ZnRh2Se4 [Fd-3m], temperature: 600, bands: hse06, carriers: electrons, doping: 19 by AMSET without the carriers' screening of phonons (r2SCAN's bands fitted to HSE06's, with spin-orbit coupling) => AMSET-predicted Seebeck coefficient α at 600 K for 10¹⁹ cm⁻³ electron doping -444 μV/K
Hf2AuAl2 [P4/mbm] by r²SCAN => CIELAB lightness L* 76, a* 0.00, CIELAB b* 0.00, CIELAB chroma C* 0.00
tetragonal Rh$_{3}$MgY$_{2}$Ge$_{4}$ [P$\bar{4}$m2, tetragonal] by r²SCAN => 4d orbital population per Y atom (occupied states) 2.0, occupied Y 4d band centre relative to E$_{F}$ -2.38 eV, 4d orbital population per Rh atom (occupied states) 8.4, occupied Rh 4d band centre relative to E$_{F}$ -2.75 eV, 4s orbital population per Ge atom (occupied states) 1.4, occupied Ge 4s band centre relative to E$_{F}$ -9.18 eV
L10 GaTi [P4/mmm, tetragonal], (001) face, outermost layer Ga, subsurface Ti by r²SCAN => work function φ 4.18 eV
tetragonal CuNiCaSi$_{2}$ [I$\bar{4}$m2, tetragonal], neutral N in an interstitial position ($\mathrm{N_{i}}$), 25-atom cell by r²SCAN => density of states within about 0.4 eV of the Fermi energy 0.380 states/eV per atom
tetragonal Sn$_{2}$Ti$_{2}$Sc$_{2}$O [I4/mmm, tetragonal], N-for-O substitution (NO), 1 in 5 by PBEsol => density of states within about 0.4 eV of the Fermi energy 0.808 states/eV per atom
Ag (111)–TaSi$_{2}$ (0001) interface by r2SCAN+rVV10 => ideal work of separation (W$_{sep}$) 2.21 J/m2, work of adhesion (limited to the metal's work of cohesion) 2.21 J/m2, Young's contact angle 38 degrees, interface distance d$_{int}$ 2.26 Å
CaMnSi [P4/nmm], (001) surface, ending in Ca over Si, from the bulk band edges by HSE06 => surface ionization potential 2.32 eV
orthorhombic SiGe$_{2}$ [Imm2, orthorhombic] by r²SCAN => formation energy from the elements 0.01 eV/atom
tetragonal AlPd$_{2}$Nb [P4/mmm, tetragonal] by OFR2 => density of states within about 0.2 eV of the Fermi energy 0.601 states/eV per atom, average Fermi velocity 4.778 10⁵ m/s
Zr3GeO8 [C2/m] by PBEsol => orientationally averaged effective hole mass (harmonic average) 2.044 m_e, Hill-averaged shear modulus G$_{H}$ 99.12 GPa, Hill Young's modulus E$_{H}$ 256.8 GPa, ν$_{VRH}$ 0.295, aggregate compressional wave velocity V$_{P}$ 7.855 km s⁻¹
rhombohedral BaGe$_{7}$P$_{12}$ [R$\bar{3}$, rhombohedral] by r²SCAN => frequency of the strongest IR mode 350 cm^-1, I$_{IR}$ of the strongest band 694 km/mol, ΣI_IR 3227 km/mol, highest longitudinal-optic (LO) polar mode frequency 438 cm^-1
2H-WS2 [P63/mmc], Si on S's site by HSE06 => (2-/1-) double acceptor level above the valence band 1.35 eV, (2-/1-) double acceptor level below the conduction band 0.24 eV
TbPdAs [Pnma], electrons by r2SCAN+SOC (remark: The undoped crystal's own electrons and holes change the coefficient by 10 μV/K or more up to 10¹⁹ per cm³ at 300 K, up to 10²⁰ at 600 K and up to 10²⁰ at 900 K, and the second set's often at heavier doping and lower temperature too. Those values hang on the overlap, and on giving electrons and holes the same relaxation time. r2SCAN can close a real gap. In the DFT code and without spin-orbit coupling, HSE06 gives these bands no gap) => thermoelectric power (TEP) at 600 K with doping of 1e+18 per cubic centimetre -10 μV/K, thermoelectric power (TEP) at 600 K with doping of 1e+19 per cubic centimetre -26 μV/K, thermoelectric power (TEP) at 600 K with doping of 1e+20 per cubic centimetre -129 μV/K, thermoelectric power (TEP) at 600 K with doping of 1e+21 per cubic centimetre -87 μV/K
triclinic GaMg$_{8}$Cu$_{15}$Si$_{8}$Se$_{24}$S$_{8}$ [P1, triclinic] by r2SCANh => computed energy gap including spin-orbit interaction 1.92 eV, density ρ 4.39 g/cm^3, energy above the convex hull of competing phases 44 meV per atom
orthorhombic InLaN$_{2}$ [Pnma, orthorhombic] by HSE06 => computed electronic band gap 1.66 eV
tetragonal AuRh$_{3}$La$_{2}$As$_{4}$ [P$\bar{4}$m2, tetragonal] by r²SCAN => 5d orbital population per Au atom (occupied states) 9.5, occupied Au 5d band centre relative to E$_{F}$ -5.27 eV, 4s orbital population per As atom (occupied states) 1.6, occupied As 4s band centre relative to E$_{F}$ -11.80 eV, 4p orbital population per As atom (occupied states) 3.5, occupied As 4p band centre relative to E$_{F}$ -4.11 eV
trigonal Mg$_{2}$SiO$_{4}$ [P$\bar{3}$m1, trigonal], electrons as charge carriers by r2SCAN+SOC => thermoelectric power (TEP) at 600 K with doping of 1e+18 per cubic centimetre -472 μV/K, thermoelectric power (TEP) at 600 K with doping of 1e+19 per cubic centimetre -278 μV/K, thermoelectric power (TEP) at 600 K with doping of 1e+20 per cubic centimetre -110 μV/K
tetragonal Ga$_{2}$ScYN$_{4}$ [P4/mmm, tetragonal], on the lattice of YScIn2N4 by r²SCAN => minimum optical phonon frequency ω$_{min}$ at the Γ point (imaginary modes negative) -262.0 cm^-1
GdVO4 [I41/a] by r²SCAN => 2p orbital population per O atom (occupied states) 4.8, O 2p-band center vs. VBM (occupied states) -2.19 eV
tetragonal TlSe [I4/mcm] by r2SCAN+D3 => formation energy from the elements -0.38 eV/atom; vs experiment: formation enthalpy -0.3159 eV/atom (298 K)
hexagonal Zr$_{3}$Y [P6$_{3}$/mmc, hexagonal] by r²SCAN => 4d orbital population per Y atom (occupied states) 2.2, occupied Y 4d band centre relative to E$_{F}$ -1.30 eV, 4d orbital population per Zr atom (occupied states) 3.0, occupied Zr 4d band centre relative to E$_{F}$ -1.19 eV
orthorhombic TiNbO$_{5}$H [Pnma, orthorhombic] by r2SCAN+rVV10 => b-axis electron effective mass 0.91 m_e, electron mass parallel to the a-axis 2.3 m_e
trigonal Ga$_{3}$Co$_{4}$Ti$_{2}$ [P$\bar{3}$m1, trigonal] by r²SCAN => CIELAB lightness L* 78, a* -1, CIELAB b* -1, CIELAB chroma C* 2